Computed values

When Mg2ZnN2 in C2/m is calculated with r²SCANh, the unit cell volume (20 atoms) is 264.0 Å³.

We ran DFT-PBEsol on K2SrC2O6 in R-3m and found that its unit cell volume (hexagonal axes) is 487.4 Å³ and its number of formula units Z is 3.

We ran r²SCAN+rVV10 on LiCaGaN2 in P21/c and found that its unit cell volume is 232.2 Å³ and its number of atoms in the cell is 20.

When PtCoAl4 in I422 is calculated with DFT-PBE, the unit cell volume is 183.6 Å³ and the number of formula units Z is 2.